Calculated properties

Calculations on Fe4CoBi4 [I4/m] with SOGGA yield a magnetic moment per atom of 1.28 μB/atom.

With DFT-r2SCAN, we obtain for Bi<sub>2</sub>Se<sub>2</sub>S [#166] a magnetic moment per atom of 0.00 μB/atom.